Simulation summary

## SrMnRhAs2 in F222, no. 22
MACE-MPA-0 (machine-learned potential) results
unit cell volume: 406.3 Å³
number of atoms in the cell: 20

## BaAlBSnO6 in R3, no. 146
vdW-DF2 results
cell volume V (hexagonal axes, 30 atoms): 448.9 Å³

## NaCuS in P6_3/mmc, no. 194
PBEsol results
conventional cell volume (6 atoms): 105.3 Å³
volume per atom: 17.56 Å³

## ZrVF6 in I4/mmm
PBE results
cell volume (Z = 2): 271.5 Å³

## CaNiAsN in P4/nmm, no. 129
r2SCAN results
volume of the conventional unit cell (8 atoms): 118.1 Å³

## Bi4MoWO12 in Cm, no. 8
r2SCAN results
conventional cell volume (36 atoms): 497.8 Å³

## Mg5Cd2Se7 in Immm, no. 71
PET-OMat-S (machine-learned potential) results
volume of the unit cell (Z = 2): 610.0 Å³

## Fe5Ni2Be6 in R-3m, no. 166
PBEsol results
unit cell volume (hexagonal axes, 39 atoms): 353.0 Å³

## Sn2GeSeTe2 in P-3m1, no. 164
LDA results
unit-cell volume (Z = 1): 165.2 Å³
volume per atom: 27.53 Å³

## HgZnS2 in P3m1, no. 156
HSE06 results
unit cell volume (8 atoms): 183.0 Å³

## V2SeBr2 in P-3m1, no. 164
r²SCAN+rVV10 results
cell volume: 112.8 Å³
number of formula units Z: 1

## Cs2MgCdBr6 in Fm-3m, no. 225
PBEsol results
unit cell volume: 1267 Å³
number of formula units Z: 4

## rock-salt BaSe in Fm-3m
PBE results
unit cell volume: 295.0 Å³
number of formula units Z: 4

## Gd5Ni2Bi in I4/mcm
r2SCAN results
volume of the unit cell (Z = 4): 831.7 Å³

## BiAlPAs in P3m1, no. 156
SevenNet-0 (machine-learned potential) results
conventional cell volume: 332.8 Å³
number of formula units Z: 3

## WC2 in R-3m, no. 166
HISS results
unit cell volume (hexagonal axes, Z = 3): 74.86 Å³

## NaBaLaBr6 in P3, no. 143
MACE-MPA-0 (machine-learned potential) results
conventional cell volume: 281.9 Å³
number of formula units Z: 1

## MoKrI3 in P-6m2
r²SCAN+rVV10 results
conventional cell volume: 379.2 Å³
number of formula units Z: 2
volume per atom: 37.92 Å³

## CrMn2CuN in P-4m2, no. 115
r2SCAN results
volume of the conventional unit cell: 60.60 Å³
number of atoms in the cell: 5

## MgSn2WO6 in R3, no. 146
PBEsol results
cell volume (hexagonal axes, 30 atoms): 384.2 Å³

## WN (tungsten mononitride) in P6_3/mmc, no. 194
LDA results
volume of the unit cell (4 atoms): 39.81 Å³

## Ce2Fe9Al8 in R-3m, no. 166
PBE results
volume of the conventional unit cell (hexagonal axes, Z = 3): 844.7 Å³

## NaNdO2 in I4_1/amd, no. 141
PBEsol results
unit cell volume: 235.2 Å³
number of atoms in the cell: 16
volume per atom: 14.70 Å³

## Fe6ZnGa in P-6m2
r2SCAN results
unit-cell volume (8 atoms): 97.20 Å³
volume per atom: 12.15 Å³

## BaMo2F8 in Immm, no. 71
SevenNet-l3i5 (machine-learned potential) results
remark: not the ground state
cell volume: 354.6 Å³
number of formula units Z: 2

## HfTi3Si4 in Pmmm
PET-MAD-S 1.6 (machine-learned potential) results
unit-cell volume: 121.7 Å³
number of atoms in the cell: 8

## Hg2SnSiP4 in I-4, no. 82
r2SCAN results
volume of the unit cell: 371.8 Å³
number of atoms in the cell: 16

## SnMo2O6 in Cmmm, no. 65
r²SCAN+U+rVV10 results
unit-cell volume: 420.1 Å³
number of atoms in the cell: 36

## Ni2SSe in P-6m2, no. 187
PET-MAD-S 1.6 (machine-learned potential) results
cell volume V: 56.73 Å³
number of formula units Z: 1

## Li2S (dilithium sulfide) in Pn-3m, no. 224
PBEsol results
cell volume V: 140.5 Å³
number of atoms in the cell: 6
volume per atom: 23.42 Å³

## AgZn2Al in R-3m, no. 166
r²SCAN+rVV10 results
cell volume V (hexagonal axes): 183.5 Å³
number of formula units Z: 3

## Ti2NbHfSi4 in Pmmm
r2SCAN results
unit cell volume (Z = 1): 124.4 Å³